| Compound | Symmetry | System | Functional | Remark | Result |
|---|---|---|---|---|---|
| orthorhombic RuSi2 | Cmce | conduction-band electrons | HSE06 + spin-orbit coupling | - | peak τ-scaled power factor σS²/τ at room temperature 9.9 ×10¹⁰ W/(m K² s); peak τ-scaled power factor σS²/τ at 600 K 28 ×10¹⁰ W/(m K² s); peak τ-scaled power factor σS²/τ at 900 K 43 ×10¹⁰ W/(m K² s) |
| monoclinic MoO2Br2 | Cc | conduction-band electrons | r2SCAN + spin-orbit coupling | - | peak τ-scaled power factor σS²/τ at room temperature 8.7 ×10¹⁰ W/(m K² s); peak τ-scaled power factor σS²/τ at 600 K 18 ×10¹⁰ W/(m K² s); peak τ-scaled power factor σS²/τ at 900 K 35 ×10¹⁰ W/(m K² s) |
| lanarkite-type Pb2O(SeO4) | - | valence-band holes | HSE06 + spin-orbit coupling | - | peak τ-scaled power factor σS²/τ at room temperature 9.8 ×10¹⁰ W/(m K² s); peak τ-scaled power factor σS²/τ at 600 K 18 ×10¹⁰ W/(m K² s); peak τ-scaled power factor σS²/τ at 900 K 26 ×10¹⁰ W/(m K² s) |
| monoclinic RuAsTe | P2_1/c | conduction-band electrons | HSE06 + spin-orbit coupling | - | (PF/τ)_max (300 K, abs(S) ≥ 100 μV/K) 19 ×10¹⁰ W/(m K² s) |
| monoclinic CsLi2(OH)3 | P2_1/m | conduction-band electrons | r2SCAN + spin-orbit coupling | - | peak τ-scaled power factor σS²/τ at room temperature 3.0 ×10¹⁰ W/(m K² s); peak τ-scaled power factor σS²/τ at 600 K 8.1 ×10¹⁰ W/(m K² s); peak τ-scaled power factor σS²/τ at 900 K 14 ×10¹⁰ W/(m K² s) |
| ZnO | - | conduction-band electrons | HSE06 + spin-orbit coupling | - | peak τ-scaled power factor σS²/τ at room temperature 2.0 ×10¹⁰ W/(m K² s); peak τ-scaled power factor σS²/τ at 600 K 5.7 ×10¹⁰ W/(m K² s); peak τ-scaled power factor σS²/τ at 900 K 10 ×10¹⁰ W/(m K² s) |
| YAg3S3 | R-3 | electrons | HSE06 + spin-orbit coupling | - | (PF/τ)_max (300 K, abs(S) ≥ 100 μV/K) 2.6 ×10¹⁰ W/(m K² s) |
| monoclinic ordered GeSe0.5S1.5 | Cm | conduction-band electrons | r2SCAN + spin-orbit coupling | - | (PF/τ)_max (600 K, abs(S) ≥ 100 μV/K) 8.6 ×10¹⁰ W/(m K² s); (PF/τ)_max (900 K, abs(S) ≥ 100 μV/K) 19 ×10¹⁰ W/(m K² s) |
| orthorhombic La2SiO4Se | Pbcm | valence-band holes | r2SCAN + spin-orbit coupling | - | peak τ-scaled power factor σS²/τ at room temperature 21 ×10¹⁰ W/(m K² s); peak τ-scaled power factor σS²/τ at 600 K 36 ×10¹⁰ W/(m K² s); peak τ-scaled power factor σS²/τ at 900 K 45 ×10¹⁰ W/(m K² s) |
| Sr3Bi2 | R-3 | holes | HSE06 + spin-orbit coupling | - | peak τ-scaled power factor σS²/τ at room temperature 4.6 ×10¹⁰ W/(m K² s); peak τ-scaled power factor σS²/τ at 600 K 8.5 ×10¹⁰ W/(m K² s); peak τ-scaled power factor σS²/τ at 900 K 12 ×10¹⁰ W/(m K² s) |
| ZnAlPSe | R3m | holes | HSE06 + spin-orbit coupling | - | (PF/τ)_max (300 K, abs(S) ≥ 100 μV/K) 9.9 ×10¹⁰ W/(m K² s) |
| Cu3VTe3S | R3m | electrons | r2SCAN + spin-orbit coupling | The undoped crystal's own electrons and holes change the coefficient by 10 μV/K or more up to 10¹⁹ per cm³ at 600 K and up to 10²⁰ at 900 K, and the second set's often at heavier doping and lower temperature too. Those values, of which some even have their sign reversed, hang on the gap, and on giving electrons and holes the same relaxation time. r2SCAN usually makes a gap too narrow. HSE06 gives these bands a gap of 0.99 eV | peak τ-scaled power factor σS²/τ at room temperature 17 ×10¹⁰ W/(m K² s); peak τ-scaled power factor σS²/τ at 600 K 32 ×10¹⁰ W/(m K² s); peak τ-scaled power factor σS²/τ at 900 K 40 ×10¹⁰ W/(m K² s) |
| Ca2Sb | I4/mmm | holes | r2SCAN + spin-orbit coupling | The undoped crystal's own electrons and holes change the coefficient by 10 μV/K or more up to 10²⁰ per cm³ at 300 K, up to 10²¹ at 600 K and up to 10²¹ at 900 K, and the second set's often at heavier doping and lower temperature too. Those values, of which some even have their sign reversed, hang on the gap, and on giving electrons and holes the same relaxation time. r2SCAN usually makes a gap too narrow. HSE06 gives these bands a gap of 0.43 eV | peak τ-scaled power factor σS²/τ at room temperature 12 ×10¹⁰ W/(m K² s); peak τ-scaled power factor σS²/τ at 600 K 12 ×10¹⁰ W/(m K² s); peak τ-scaled power factor σS²/τ at 900 K 6.4 ×10¹⁰ W/(m K² s) |
| orthorhombic SrLaAgSe2S | Cmcm | valence-band holes | r2SCAN + spin-orbit coupling | - | peak τ-scaled power factor σS²/τ at room temperature 7.5 ×10¹⁰ W/(m K² s); peak τ-scaled power factor σS²/τ at 600 K 24 ×10¹⁰ W/(m K² s); peak τ-scaled power factor σS²/τ at 900 K 39 ×10¹⁰ W/(m K² s) |
| trigonal Li2Pt(OH)6 | P-3 | conduction-band electrons | r2SCAN + spin-orbit coupling | - | peak τ-scaled power factor σS²/τ at room temperature 19 ×10¹⁰ W/(m K² s); peak τ-scaled power factor σS²/τ at 600 K 42 ×10¹⁰ W/(m K² s); peak τ-scaled power factor σS²/τ at 900 K 60 ×10¹⁰ W/(m K² s) |
| monoclinic RhSnS | P2_1/c | valence-band holes | HSE06 + spin-orbit coupling | - | (PF/τ)_max (300 K, abs(S) ≥ 100 μV/K) 11 ×10¹⁰ W/(m K² s) |
| rhombohedral Sr3YRhO6 | R-3c | conduction-band electrons | HSE06 + spin-orbit coupling | - | peak τ-scaled power factor σS²/τ at room temperature 18 ×10¹⁰ W/(m K² s); peak τ-scaled power factor σS²/τ at 600 K 24 ×10¹⁰ W/(m K² s); peak τ-scaled power factor σS²/τ at 900 K 24 ×10¹⁰ W/(m K² s) |
| ADP (NH6PO4) | I-42d | conduction-band electrons | HSE06 + spin-orbit coupling | - | peak τ-scaled power factor σS²/τ at room temperature 3.0 ×10¹⁰ W/(m K² s); peak τ-scaled power factor σS²/τ at 600 K 8.4 ×10¹⁰ W/(m K² s); peak τ-scaled power factor σS²/τ at 900 K 15 ×10¹⁰ W/(m K² s) |
| Ba3Si4 | P42/mnm | electrons | HSE06 + spin-orbit coupling | - | (PF/τ)_max (300 K, abs(S) ≥ 100 μV/K) 3.4 ×10¹⁰ W/(m K² s) |
| rhombohedral CaGa2As2O7 | R32 | valence-band holes | HSE06 + spin-orbit coupling | - | peak τ-scaled power factor σS²/τ at room temperature 20 ×10¹⁰ W/(m K² s); peak τ-scaled power factor σS²/τ at 600 K 25 ×10¹⁰ W/(m K² s); peak τ-scaled power factor σS²/τ at 900 K 26 ×10¹⁰ W/(m K² s) |
| monoclinic Cu2CdSiTe2S2 | C2 | valence-band holes | HSE06 + spin-orbit coupling | - | (PF/τ)_max (300 K, abs(S) ≥ 100 μV/K) 4.0 ×10¹⁰ W/(m K² s) |
| LaSc3S6 | P21/m | electrons | r2SCAN + spin-orbit coupling | The undoped crystal's own electrons and holes change the coefficient by 10 μV/K or more up to 10¹⁸ per cm³ at 900 K, and the second set's often at heavier doping and lower temperature too. Those values hang on the gap, and on giving electrons and holes the same relaxation time. r2SCAN usually makes a gap too narrow. HSE06 gives these bands a gap of 1.45 eV | peak τ-scaled power factor σS²/τ at room temperature 4.1 ×10¹⁰ W/(m K² s); peak τ-scaled power factor σS²/τ at 600 K 9.4 ×10¹⁰ W/(m K² s); peak τ-scaled power factor σS²/τ at 900 K 14 ×10¹⁰ W/(m K² s) |
| rhombohedral AgBiIn4S8 | R3m | valence-band holes | r2SCAN + spin-orbit coupling | The undoped crystal's own electrons and holes change the coefficient by 10 μV/K or more up to 10¹⁸ per cm³ at 300 K, up to 10¹⁹ at 600 K and up to 10²⁰ at 900 K, and the second set's often at heavier doping and lower temperature too. Those values, of which some even have their sign reversed, hang on the gap, and on giving electrons and holes the same relaxation time. r2SCAN usually makes a gap too narrow. HSE06 gives these bands a gap of 0.66 eV | peak τ-scaled power factor σS²/τ at room temperature 19 ×10¹⁰ W/(m K² s); peak τ-scaled power factor σS²/τ at 600 K 25 ×10¹⁰ W/(m K² s); peak τ-scaled power factor σS²/τ at 900 K 25 ×10¹⁰ W/(m K² s) |
| Sc3PbB | Pm-3m | holes | r2SCAN + spin-orbit coupling | The undoped crystal's own electrons and holes change the coefficient by 10 μV/K or more up to 10²¹ per cm³ at 300 K, up to 10²¹ at 600 K and up to 10²¹ at 900 K, and the second set's often at heavier doping and lower temperature too. Those values hang on the overlap, and on giving electrons and holes the same relaxation time. r2SCAN can close a real gap. HSE06 gives these bands no gap | peak τ-scaled power factor σS²/τ at room temperature 7.0 ×10¹⁰ W/(m K² s); peak τ-scaled power factor σS²/τ at 600 K 19 ×10¹⁰ W/(m K² s); peak τ-scaled power factor σS²/τ at 900 K 25 ×10¹⁰ W/(m K² s) |
| O3-NaScO2 | - | conduction-band electrons | r2SCAN + spin-orbit coupling | - | peak τ-scaled power factor σS²/τ at room temperature 16 ×10¹⁰ W/(m K² s); peak τ-scaled power factor σS²/τ at 600 K 44 ×10¹⁰ W/(m K² s); peak τ-scaled power factor σS²/τ at 900 K 72 ×10¹⁰ W/(m K² s) |
| tetragonal Na4SnS4 | P-42_1c | conduction-band electrons | HSE06 + spin-orbit coupling | - | peak τ-scaled power factor σS²/τ at room temperature 2.3 ×10¹⁰ W/(m K² s); peak τ-scaled power factor σS²/τ at 600 K 6.2 ×10¹⁰ W/(m K² s); peak τ-scaled power factor σS²/τ at 900 K 10 ×10¹⁰ W/(m K² s) |
| Ca5Ge3 | I4/mcm | electrons | r2SCAN + spin-orbit coupling | The undoped crystal's own electrons and holes change the coefficient by 10 μV/K or more up to 10²⁰ per cm³ at 300 K, up to 10²⁰ at 600 K and up to 10²⁰ at 900 K, and the second set's often at heavier doping and lower temperature too. Those values hang on the overlap, and on giving electrons and holes the same relaxation time. r2SCAN can close a real gap. HSE06 gives these bands no gap | peak τ-scaled power factor σS²/τ at room temperature 2.6 ×10¹⁰ W/(m K² s); peak τ-scaled power factor σS²/τ at 600 K 8.8 ×10¹⁰ W/(m K² s); peak τ-scaled power factor σS²/τ at 900 K 15 ×10¹⁰ W/(m K² s) |
| orthorhombic DySBr | Pmmn | conduction-band electrons | r2SCAN + spin-orbit coupling | - | peak τ-scaled power factor σS²/τ at room temperature 21 ×10¹⁰ W/(m K² s); peak τ-scaled power factor σS²/τ at 600 K 56 ×10¹⁰ W/(m K² s); peak τ-scaled power factor σS²/τ at 900 K 85 ×10¹⁰ W/(m K² s) |
| orthorhombic RbClO4 | Pnma | conduction-band electrons | HSE06 + spin-orbit coupling | - | peak τ-scaled power factor σS²/τ at 600 K 8.4 ×10¹⁰ W/(m K² s); peak τ-scaled power factor σS²/τ at 900 K 15 ×10¹⁰ W/(m K² s) |
| orthorhombic WO3 | Pbcm | valence-band holes | HSE06 + spin-orbit coupling | - | peak τ-scaled power factor σS²/τ at room temperature 16 ×10¹⁰ W/(m K² s); peak τ-scaled power factor σS²/τ at 600 K 45 ×10¹⁰ W/(m K² s); peak τ-scaled power factor σS²/τ at 900 K 71 ×10¹⁰ W/(m K² s) |
| rhombohedral SnTe | R3m | valence-band holes | HSE06 + spin-orbit coupling | - | (PF/τ)_max (600 K, abs(S) ≥ 100 μV/K) 88 ×10¹⁰ W/(m K² s) |
| AuSnAs | C2 | holes | r2SCAN + spin-orbit coupling | The undoped crystal's own electrons and holes change the coefficient by 10 μV/K or more up to 10¹⁹ per cm³ at 300 K, up to 10²⁰ at 600 K and up to 10²⁰ at 900 K, and the second set's often at heavier doping and lower temperature too. Those values, of which some even have their sign reversed, hang on the gap, and on giving electrons and holes the same relaxation time. r2SCAN usually makes a gap too narrow. HSE06 gives these bands a gap of 0.14 eV | (PF/τ)_max (300 K, abs(S) ≥ 100 μV/K) 9.7 ×10¹⁰ W/(m K² s); (PF/τ)_max (600 K, abs(S) ≥ 100 μV/K) 35 ×10¹⁰ W/(m K² s) |